DFT results

Formula	Space group	Case	Functional	Remark	Result	experiment
LaLuSe3	No. 62	-	r2SCAN+SOC	-	calculated direct gap Eg,dir 2.117 eV	-
BaSiSb2	I-42d	-	HSE06+D3	-	calculated bandgap energy 0.00 eV	-
LaLuCu2O2Te2	No. 99	-	DFT-HSE06	-	CBM effective mass 1.20 m_e	-
Sc3NiC4	No. 71	-	DFT-r2SCAN	-	bare conduction-electron plasma energy Ep 2.65 eV; smallest principal Drude plasma energy ħω_p 1.61 eV; lowest plasmon energy 13.13 eV; plasmonic figure of merit −ε′/ε″ at 633 nm 0.16; fraction of incident sunlight absorbed by an opaque specimen 52 %; daylight transmission at 10 nm thickness 45 %	-
Nb2SbO6F	No. 74	-	HSE06 with spin-orbit coupling where it matters, at 300 K	-	HSE06 electron DOS mass 0.63 m_e	-
MgMnSe2	No. 115	-	r2SCAN+rVV10	-	net spin moment 0.00 μB per atom	-
La3RuAg2	No. 71	-	DFT-r2SCAN	-	ΔEf -0.19 eV per atom	-
YPt2Al	No. 166	neutral vacant Pt site (Va_{Pt}), 32-atom simulation cell, with respect to the elemental phases	DFT-HSE06	doubtful: it includes the strain energy of another functional's geometry	E_form 1.80 eV	-
interface between CoSb and 6H-SiC(000-1)	-	-	r2SCAN with HSE06 band edges	this method failed its lab check	electron injection barrier 1.31 eV; hole injection barrier 1.60 eV	-
Nb3Sb(PO4)6	R3	-	DFT-r2SCAN	-	n-type DOS effective mass 6.2 m_e; effective density of states in the conduction band at 300 K 3.9e+20 per cm³; energy separation between the two lowest conduction bands 0.00 eV; hole effective mass mh* 9.8 m_e; valence band DOS mass 11 m_e; Nv at 300 K 9.1e+20 per cm³	-
Ag3CuRh2O6	No. 12	-	DFT-r2SCAN	-	density 7.68 g cm⁻³; energy above the lowest-energy combination of other phases -21 meV atom⁻¹; E_coh per atom 4.04 eV per atom; density of states at the Fermi energy 0.04 per eV per atom	-
NiAs-type MnSb	P63/mmc	-	DFT-r2SCAN	-	ΔEf -0.23 eV per atom	formation enthalpy -27.2 kJ/mol (hexagonal, 298 K)
LaSc5	No. 155	-	DFT-r2SCAN	-	ΔEf 0.07 eV per atom	-
hexagonal C40 titanium disilicide	-	calculated at 600 K	DFT-r2SCAN	-	100 × F_cubic/F_harmonic at classical thermal displacements 22; four-phonon percentage of the total scattering rate of heat-carrying phonons 20; coherence contribution to lattice thermal conductivity in percent 5	-
La2Fe2CoPtB4	No. 21	-0.75% [001] uniaxial strain	DFT-PBEsol	-	volume 13.6 Å^3/atom	-
K2NiF4-type rubidium tetrachlorocadmate	-	antisite Cd on the Rb sublattice (Cd_{Rb}), Δμ at the growth limit of lowest defect ΔHf	r2SCAN+rVV10 with HSE06 band edges	-	defect formation energy E^f for a mid-gap Fermi level 0.30 eV	-
Ba2Ca2Ni3C5	No. 12	(20-1) facet, terminated by half a plane of NiC over Ba	DFT-r2SCAN	-	scalar surface stress ½ Tr f (positive if tensile) 1.3 N/m	-
SrV2O6 (strontium metavanadate)	No. 12	ε_biax = +2.4% in the (010) plane, all other strains zero	HSE06+BSE	-	exciton binding energy (lowest direct state) 1.628 eV; E_opt (first bright exciton) 2.677 eV; refractive index at 589 nm including excitonic effects 2.264	-
NaKInGaF6	No. 216	[001]–[110] shear strain: +1.5%	r2SCAN+D3(BJ)-ATM	-	calculated bandgap energy 4.37 eV	-
β-VTeO4	-	-	DFT-HSE06	-	calculated minimum direct energy gap 3.55 eV; calculated band gap with SOC 3.49 eV	-
BaCo(PO4)2	C2/m	-	r2SCAN+U	-	electron mass parallel to the b-axis 2.6 m_e; conduction-band effective mass along a 6.5 m_e	-
HfZrSbP	No. 186	-	DFT-r2SCAN	-	EFG Vzz (Hf) -5.32 ×10²¹ V/m²; hafnium electric field gradient (EFG) asymmetry parameter 0.00; abs(CQ) for Hf 433 MHz; highest NQR transition frequency for Hf 92.9 MHz; EFG Vzz (Zr) -1.74 ×10²¹ V/m²; zirconium electric field gradient (EFG) asymmetry parameter 0.00	-
BaCaCo2Si2	No. 51	-	r2SCAN, for its lowest face	-	E_surf 0.26 J/m²; WF 2.46 eV	-
WNi7	P-6m2	+1.5% uniaxial strain along [1-100]	EAM (force field)	-	strain energy per atom 0.522 meV atom⁻¹; uniaxial normal stress (compression negative) 1.231 GPa	-